crystal  symmetry  method  result
orthorhombic Ba2ZnScSe5  Cmc21, No. 36  r2SCAN+rVV10  C44 10.3 GPa; C55 28.5 GPa; C66 21.5 GPa
monoclinic Mg3Ag8  C2/m, No. 12  r²SCAN  C44 50.6 GPa; C55 26.3 GPa; C66 48.7 GPa; C15 -14.8 GPa; C25 -0.8 GPa; C35 15.4 GPa
orthorhombic Ca4CuAgN2  Amm2, No. 38  r²SCAN  C11 123 GPa; C12 30.0 GPa; C13 34.0 GPa; C22 111 GPa; C23 29.8 GPa; C33 83.1 GPa
rhombohedral BaHf4Te8  R-3m, No. 166  r2SCAN+rVV10  C11 77.9 GPa; C12 17.4 GPa; C13 14.9 GPa; C33 33.0 GPa; C44 14.1 GPa; C14 -7.3 GPa
monoclinic Ta2Se3  C2/m, No. 12  r2SCAN+rVV10  C44 67.9 GPa; C55 6.7 GPa; C66 12.3 GPa
monoclinic La2MnVS6  P21/c, No. 14  r²SCAN  C46 -3.4 GPa
triclinic ZnInGaTeS3  P1, No. 1  r2SCAN+rVV10  C45 -2.4 GPa; C46 2.0 GPa; C56 1.5 GPa
monoclinic KMn(CN)3  P21/c, No. 14  r²SCAN  C11 38.6 GPa; C12 28.1 GPa; C13 8.8 GPa; C22 48.2 GPa; C23 9.0 GPa; C33 61.6 GPa
orthorhombic AgAu5Zn6  Immm, No. 71  r²SCAN  C44 55.7 GPa; C55 8.7 GPa; C66 53.3 GPa
tetragonal Ba2In5Al3  P-4m2, No. 115  r²SCAN  C11 68.6 GPa; C12 35.3 GPa; C13 27.9 GPa; C33 92.1 GPa; C66 26.9 GPa
triclinic C8H20NiO8  P-1, No. 2  r2SCAN+rVV10  C44 32.9 GPa; C55 26.8 GPa; C66 22.6 GPa; C14 12.4 GPa; C15 9.8 GPa; C16 5.8 GPa
orthorhombic HfRuPtCu  Pmmm, No. 47  r²SCAN  C11 284 GPa; C12 197 GPa; C13 184 GPa; C22 283 GPa; C23 145 GPa; C33 314 GPa
Ba6PdAgAu2  R3  r²SCAN  C11 28.1 GPa; C12 13.4 GPa; C13 14.0 GPa; C33 29.8 GPa; C44 10.6 GPa; C14 -0.8 GPa
triclinic La4Ti3O12  P-1, No. 2  r²SCAN  C45 -0.9 GPa; C46 -6.6 GPa; C56 1.6 GPa
rhombohedral RbZn2(BO3)Cl2  R32, No. 155  r²SCAN  C11 94.3 GPa; C12 38.8 GPa; C13 20.5 GPa; C33 28.8 GPa; C44 7.1 GPa; C14 3.9 GPa
orthorhombic NbV2B  Cmcm, No. 63  r²SCAN  C11 396 GPa; C12 126 GPa; C13 148 GPa; C22 399 GPa; C23 144 GPa; C33 401 GPa
orthorhombic Zr2NiAu  Amm2, No. 38  r²SCAN  C44 4.9 GPa; C55 76.0 GPa; C66 66.4 GPa
orthorhombic Hf4Ni3Rh  Pmm2, No. 25  r²SCAN  C11 201 GPa; C12 142 GPa; C13 124 GPa; C22 223 GPa; C23 151 GPa; C33 242 GPa
cubic La3Cu3Bi4  I-43d, No. 220  r2SCAN+rVV10  C11 134 GPa; C12 38.8 GPa; C44 47.1 GPa
orthorhombic LuCrB4  Pbam, No. 55  r²SCAN  C44 215 GPa; C55 212 GPa; C66 249 GPa
trigonal SrInIrO6  P-31c, No. 163  r²SCAN  C11 183 GPa; C12 109 GPa; C13 57.5 GPa; C33 79.8 GPa; C44 39.5 GPa; C15 13.9 GPa
tetragonal La5Si2As  I4/mcm, No. 140  r²SCAN  C11 116 GPa; C12 34.2 GPa; C13 35.3 GPa; C33 66.9 GPa; C44 23.2 GPa; C66 28.8 GPa
rhombohedral CaLa2Y  R-3m, No. 166  r²SCAN  C11 49.3 GPa; C12 15.4 GPa; C13 7.7 GPa; C33 54.7 GPa; C44 14.6 GPa; C14 9.2 GPa
orthorhombic Y3ScZn  Cmcm, No. 63  r²SCAN  C44 22.9 GPa; C55 35.0 GPa; C66 36.8 GPa